IrBiBa2O6 in Fm-3m, No. 225 by DFT-PBEsol → unit cell volume (Z = 4) 606.2 Å³
CuLa4LiO8 in Cmmm, No. 65 by DFT-r2SCAN → unit cell volume 365.4 Å³, number of atoms in the cell 28
ZnCdS2 in R3m, No. 160 by r2SCAN+rVV10 → unit cell volume (hexagonal axes) 529.8 Å³, number of formula units Z 6, volume per atom 22.07 Å³
Mo2N in P6_3/mmc, No. 194 by DFT-HSE06 → unit cell volume (6 atoms) 70.73 Å³
LaBrClI in P-1, No. 2 by PET-OMat-S (machine-learned potential) → unit cell volume (Z = 4) 526.6 Å³
HfAu2BaTe4 in I222, No. 23 by DFT-r2SCAN → unit cell volume (16 atoms) 562.2 Å³
Pt3Ta in P2_1/m, No. 11 by r2SCAN0 → unit cell volume 245.1 Å³, number of formula units Z 4
BiAuRb2 in Cmcm, No. 63 by DFT-HSE06 → unit cell volume (16 atoms) 646.3 Å³
PtCd7Ag16Si8Se24S8 in Cm, No. 8 by HSEsol → unit cell volume (128 atoms) 3050 Å³
Sc2B2Cl in P6_3/mmc, No. 194 by DFT-r2SCAN → unit cell volume 130.9 Å³, number of atoms in the cell 10, volume per atom 13.09 Å³
Pt2Pd3NiSi3 in Amm2, No. 38 by DFT-PBE → unit cell volume 254.0 Å³, number of formula units Z 2
LiAg3 in Pm-3m by DFT-PBEsol → unit cell volume (Z = 1) 63.68 Å³, volume per atom 15.92 Å³
NbCo2Ge in Fm-3m, No. 225 by DFT-r2SCAN → unit cell volume (Z = 4) 209.3 Å³, volume per atom 13.08 Å³
Pb4As in I4/mmm by DFT-PBEsol → unit cell volume 279.0 Å³, number of atoms in the cell 10
ZnCoAsBr in R3m, No. 160 by DFT (LDA) → unit cell volume (hexagonal axes) 230.3 Å³, number of formula units Z 3
SnTiS4 in Cmmm, No. 65 by DFT-PBE → unit cell volume (12 atoms) 265.0 Å³
Li5Ir6Al in Immm by DFT-PBEsol → unit cell volume (24 atoms) 287.3 Å³
Ag2Mg9Ba in I4_1/amd, No. 141 by DFT-r2SCAN → unit cell volume 1152 Å³, number of atoms in the cell 48
MoKCs2Cl6 in Fm-3m, No. 225 by r2SCAN+U+rVV10 → unit cell volume (40 atoms) 1244 Å³
AgIrP2O8 in C2/m, No. 12 by DFT-r2SCAN → unit cell volume (Z = 2) 300.5 Å³, volume per atom 12.52 Å³
InSc4SeS2 in P2/m, No. 10 by DFT-HSE06 → unit cell volume 159.2 Å³, number of atoms in the cell 8
Ga2ZrGe in Cmcm, No. 63 by DFT-r2SCAN → unit cell volume (Z = 12) 844.8 Å³
Cr4Cs2O9 in P4_2/m, No. 84 by PBE+U → unit cell volume (30 atoms) 525.6 Å³, volume per atom 17.52 Å³
In4SbPBi2 in I-4, No. 82 by DFT-PBEsol → unit cell volume 536.0 Å³, number of formula units Z 2
ZnAgCa2 in Amm2, No. 38 by PET-MAD-S 1.6 (machine-learned potential) → unit cell volume (8 atoms) 212.6 Å³
BaNaSb in P6_3/mmc, No. 194 by r2SCAN+rVV10 → unit cell volume (Z = 2) 207.0 Å³
rock-salt VC in Fm-3m, No. 225 by DFT (LDA) → unit cell volume 68.47 Å³, number of formula units Z 4
CuPt5P in P4/mmm, No. 123 by PET-MAD-S 1.6 (machine-learned potential) → unit cell volume 103.6 Å³, number of formula units Z 1
Zr3HfP4 in P-3m1, No. 164 by PET-MAD-S 1.6 (machine-learned potential) → unit cell volume (16 atoms) 295.4 Å³
CaCu5-type Co5Gd by SevenNet-l3i5 (machine-learned potential) (remark: not the ground state) → unit cell volume 83.56 Å³, number of atoms in the cell 6
CoFe3 in Cmmm, No. 65 by MACE-MPA-0 (machine-learned potential) → unit cell volume 93.94 Å³, number of formula units Z 2, volume per atom 11.74 Å³
TiTa3C2Ge2 in P3m1, No. 156 by DFT (LDA) → unit cell volume 107.3 Å³, number of formula units Z 1, volume per atom 13.41 Å³